Simulation summary

Q: What does DFT (PBEsol) give for VMo9As8 (P4/m, no. 83)?
A: The cell volume is 294.8 Å³ and the number of atoms in the cell is 18.

Task: estimate the rev-vdW-DF2 result for NbS2Cl2 (C2/m, no. 12).
Answer: cell volume 432.2 Å³ and number of formula units Z 4

Task: estimate the r2SCAN meta-GGA result for Sc2ZnSb (Amm2, no. 38).
Answer: cell volume (8 atoms) 172.0 Å³

Task: estimate the r2SCAN meta-GGA result for CaLaCuS3 (Pnma, no. 62).
Answer: cell volume 510.7 Å³, number of formula units Z 4 and volume per atom 21.28 Å³

Task: estimate the r2SCAN meta-GGA result for CrRu3Si4 (R3, no. 146).
Answer: cell volume (hexagonal axes, Z = 3) 308.4 Å³

Q: What does r2SCAN meta-GGA give for Sc3Pt5 (Cmmm, no. 65)?
A: The cell volume is 267.2 Å³ and the number of formula units Z is 2.

Task: estimate the DFT (PBEsol) result for KCuH2 (C2/m).
Answer: cell volume 247.4 Å³ and number of atoms in the cell 16

Q: What does PET-MAD-S 1.6 (machine-learned potential) give for Nb2Al3 (Cmcm)?
A: The cell volume is 325.9 Å³, the number of formula units Z is 4 and the volume per atom is 16.29 Å³.

Task: estimate the r2SCAN meta-GGA result for TiTa3C2N2 (R-3m).
Answer: cell volume (hexagonal axes) 254.6 Å³, number of formula units Z 3 and volume per atom 10.61 Å³

Q: What does MACE-MPA-0 (machine-learned potential) give for InS (Pnnm, no. 58) (remark: doubtful: it relaxed to a cell whose proportions differ from the given one's by over 8%)?
A: The cell volume (8 atoms) is 199.4 Å³.

Q: What does DFT (PBEsol) give for Li2MgHgF6 (R3, no. 146)?
A: The cell volume (hexagonal axes) is 336.7 Å³ and the number of formula units Z is 3.

Q: What does r2SCAN meta-GGA give for SnSiGe2 (Fmm2, no. 42)?
A: The cell volume is 421.4 Å³ and the number of formula units Z is 4.